DFT results

At the r²SCAN+rVV10 level, monoclinic Rb6I2BrCl3 (space group #12) shows a unit cell volume (24 atoms) of 963.1 Å³.
According to DFT-PBE, A15 V3As (space group Pm-3n) has a unit cell volume (Z = 2) of 105.9 Å³ and a volume per atom of 13.23 Å³.
According to DFT-HSE06, Ta3Ag2Au (space group C2/m) has a unit cell volume of 207.9 Å³ and a number of formula units Z of 2.
At the r²SCAN+U level, monoclinic FeLi2O3 (space group #5) shows a unit cell volume of 205.2 Å³ and a number of formula units Z of 4.
According to PET-OMat-S (machine-learned potential), tetragonal CrNb2B2 (space group #127) has a unit cell volume of 115.8 Å³, a number of formula units Z of 2 and a volume per atom of 11.58 Å³.
At the DFT-HSE06 level, alpha-AgGaO2 (space group R-3m) shows a unit cell volume (hexagonal axes, Z = 3) of 144.4 Å³ and a volume per atom of 12.03 Å³.
According to SevenNet-0 (machine-learned potential), rock-salt VC (space group #225) has a unit cell volume of 71.73 Å³ and a number of formula units Z of 4.
According to DFT-r2SCAN, tetragonal TiZnLa2O6 (space group #87) has a unit cell volume of 244.4 Å³, a number of atoms in the cell of 20 and a volume per atom of 12.22 Å³.
According to r²SCAN+U, monoclinic BaPuP2O8 (space group #12) has a unit cell volume (24 atoms) of 368.6 Å³.
According to PET-OMat-S (machine-learned potential), orthorhombic AlCu2Rh2Ti3 (space group #25) has a unit cell volume (Z = 1) of 117.9 Å³ and a volume per atom of 14.74 Å³.
According to DFT-HSE06, tetragonal Sn3Si (space group #122) has a unit cell volume of 390.7 Å³ and a number of formula units Z of 4.
At the r²SCAN+D4 level, Nb2TeBr3 (space group C2/m) shows a unit cell volume (Z = 4) of 640.6 Å³.
According to Stillinger-Weber (force field), orthorhombic HgZn2SSe2 (space group #36) has a unit cell volume of 564.4 Å³, a number of formula units Z of 4 and a volume per atom of 23.51 Å³.
According to DFT (LDA), orthorhombic Bi2SeSI2 (space group #26) has a unit cell volume of 361.5 Å³ and a number of formula units Z of 2.
According to DFT-r2SCAN, tetragonal CuCsF3 (space group #140) has a unit cell volume (Z = 4) of 328.5 Å³ and a volume per atom of 16.42 Å³.
According to DFT-r2SCAN, NaSm2IrO6 (space group P21/c) has a unit cell volume of 252.6 Å³ and a number of atoms in the cell of 20.